Simulation summary

- trigonal IrPd12Au3Sb16 [P-3m1]: r²SCAN calculated band gap 0.0 eV
- cubic CsPaO3 [Pm-3m]: HSE06 volume 17 Å³ per atom
- rhombohedral W2Mn3Co [R-3m]: r²SCAN nearest neighbours (Mn–Mn) 2.38 Å, nearest neighbours (Mn–Co) 2.39 Å, nearest neighbours (W–Co) 2.79 Å
- Nb (110) on a polar orthorhombic hafnia-type ZrO2 (210) substrate: r2SCAN+rVV10 (remark: this method failed a lab check: a work of adhesion's change between two substrates) work of separation 1.73 J/m², work of adhesion (at most twice the metal's surface energy) 1.73 J/m², contact angle 107 degrees
- tetragonal ordered Pt4NiZn0.5Hg0.5 [I4/mmm]: r²SCAN lowest optical phonon at the zone centre (negative if imaginary) 53.37 cm⁻¹
- orthorhombic Dy3TaO7 [C2221], 300 K: r²SCAN cubic forces at classical thermal displacements percent of harmonic 14, four phonon percent of heat carrying phonons scattering 22, tunnelling percent of conductivity 24
- orthorhombic Li6NiO4 [Pmmn]: r2SCAN+U energy above hull 38 meV/atom, density 2.81 g/cm³
- tetragonal Ba2RhAuGa [P4/nmm]: r²SCAN bulk modulus 30 GPa
- monoclinic K2MnRh2S6 [C2/m]: r²SCAN nearest neighbours (Mn–S) 2.37 Å, nearest neighbours (Rh–S) 2.39 Å, nearest neighbours (K–S) 3.14 Å
- cubic ScHfRuCo [F-43m]: MACE-MPA-0 (machine-learned potential) lowest optical phonon at the zone centre (negative if imaginary) 143.9 cm⁻¹
- type-II clathrate CsNa2Si17, (111) surface plane, Na termination above CsSi6 and, on the other side, CsSi6 termination above 3 Si: r²SCAN mean surface energy 0.84 J/m², mean tensile surface stress averaged over directions -1.0 N/m
- trigonal HfNbPtS6 [P3m1], under uniaxial strain of -1% in the [11-20] direction: r2SCAN+D3(BJ) mean transverse strain 0.252 %
- monoclinic CuNiF4 [P21/c]: r2SCAN+U field gradient Vzz (Cu) 21.4 ×10²¹ V/m², field gradient's asymmetry (Cu) 1, quadrupole coupling size (Cu) 114 MHz, highest NQR line (Cu) 65.7 MHz, field gradient Vzz (Ni) 0.74 ×10²¹ V/m², field gradient's asymmetry (Ni) 0.54
- orthorhombic CdHg2S2Se [Cmc21], (010) surface plane, t_film = 10.9 Å: HSE06 calculated smallest direct gap 1.486 eV
- Fm-3m Rh(100) on P2/c GdTaO4(001): r2SCAN+rVV10 shortest distance across 2.04 Å, interface dipole 0.599 eV
- triclinic ZnGa2Te3S [P1], valence-band holes: r2SCAN + spin-orbit coupling highest power factor over relaxation time (300 K) 10 ×10¹⁰ W/(m K² s), highest power factor over relaxation time (600 K) 31 ×10¹⁰ W/(m K² s), highest power factor over relaxation time (900 K) 49 ×10¹⁰ W/(m K² s)
- hexagonal yttrium oxysulfide [P-3m1], point defect N(S): r2SCAN with HSE06 band edges unpaired electrons (charge +1) 2, unpaired electrons (charge 0) 1, unpaired electrons (charge -1) 0.00
- orthorhombic lithium zinc germanate (Li2ZnGeO4) [Pmn21]: r²SCAN electron mass (along a) 0.36 m_e, electron mass (along c) 0.41 m_e, electron mass (along b) 0.45 m_e
- beta-Si3N4 [P63/m], interstitial H next to interstitial O: r²SCAN (remark: the host may rearrange around H_i–O_i(-1)) transition level above valence band (+1/-1) 0.54 eV, transition level above valence band (-1/-3) 4.51 eV
- AlB2-type TaB2 [P6/mmm], Ta 4f core level, reference: tantalum, in space group 229: r²SCAN binding energy from the Fermi level 23.58 eV, binding energy shift 1.98 eV, initial state part of the shift 1.91 eV, screening part of the shift 0.07 eV
- orthorhombic TaIr [Pmma]: r²SCAN Poisson ratio 0.36, density 19.5 g/cm³, hydrostatic bulk modulus 292 GPa
- monoclinic Sb2AsSe2 [C2/m]: r²SCAN electronic permittivity by r2SCAN 18.61
- orthorhombic bismuth oxide (Bi2O3) [Pbcn]: r2SCAN+rVV10 (remark: elastically unstable) elastic constant (C44) 45.8 GPa, elastic constant (C55) 1.1 GPa, elastic constant (C66) -1.6 GPa
- SiO2/Si(001):Se_Si, interface site, graded model, 1.69·10¹⁴ at./cm²: r²SCAN (remark: another sort of site lies lower; a lone dopant may differ; an idealized interface; this method failed its lab check) segregation energy (from the interior of Si) -0.95 eV, potential step from the dopant (rise of SiO2's bands against Si's) -0.01 eV